First-principles data

Formula  Symmetry  Method  Result
orthorhombic As4La2Mn3  Ibam  the learned potential PET-OMATPES, at its own relaxed structure and not DFT's  equilibrium volume predicted by a machine-learned interatomic potential 22.22 A^3/atom; formation energy ΔEf with structures relaxed and evaluated by a machine-learned interatomic potential -0.966 eV/atom; ML-potential decomposition energy (negative if stable, all structures relaxed with the same potential) 106 meV/atom
GdN3H6  R-3c  the learned potential PET-OMATPES, at its own relaxed structure and not DFT's  equilibrium volume predicted by a machine-learned interatomic potential 9.23 A^3/atom; formation energy ΔEf with structures relaxed and evaluated by a machine-learned interatomic potential -0.631 eV/atom; ML-potential decomposition energy (negative if stable, all structures relaxed with the same potential) -5 meV/atom
orthorhombic H4PdRa2  Cmc2_1  the learned potential PET-MAD, at its own relaxed structure and not DFT's  equilibrium volume predicted by a machine-learned interatomic potential 19.92 A^3/atom; formation energy ΔEf with structures relaxed and evaluated by a machine-learned interatomic potential -0.492 eV/atom
tetragonal Hg3NdPd4  I4/mmm  the learned potential PET-OMat, at its own relaxed structure and not DFT's  equilibrium volume predicted by a machine-learned interatomic potential 20.83 A^3/atom; formation energy ΔEf with structures relaxed and evaluated by a machine-learned interatomic potential -0.398 eV/atom; ML-potential decomposition energy (negative if stable, all structures relaxed with the same potential) 75 meV/atom
cubic Ca7Ni8Zn14  Fm-3m  the learned potential PET-OMATPES, at its own relaxed structure and not DFT's  equilibrium volume predicted by a machine-learned interatomic potential 17.34 A^3/atom; formation energy ΔEf with structures relaxed and evaluated by a machine-learned interatomic potential -0.236 eV/atom; ML-potential decomposition energy (negative if stable, all structures relaxed with the same potential) 61 meV/atom
MgZr3Sb5  P63/mcm  the learned potential PET-MAD, at its own relaxed structure and not DFT's  equilibrium volume predicted by a machine-learned interatomic potential 23.35 A^3/atom; formation energy ΔEf with structures relaxed and evaluated by a machine-learned interatomic potential -0.466 eV/atom; ML-potential decomposition energy (negative if stable, all structures relaxed with the same potential) 210 meV/atom
TiNiBe  P-62m  the learned potential PET-OMATPES, at its own relaxed structure and not DFT's  equilibrium volume predicted by a machine-learned interatomic potential 11.76 A^3/atom; formation energy ΔEf with structures relaxed and evaluated by a machine-learned interatomic potential -0.331 eV/atom; ML-potential decomposition energy (negative if stable, all structures relaxed with the same potential) 77 meV/atom
KNa5BN2  P4/mmm  the learned potential PET-MAD, at its own relaxed structure and not DFT's  equilibrium volume predicted by a machine-learned interatomic potential 23.73 A^3/atom; formation energy ΔEf with structures relaxed and evaluated by a machine-learned interatomic potential -0.287 eV/atom; ML-potential decomposition energy (negative if stable, all structures relaxed with the same potential) 155 meV/atom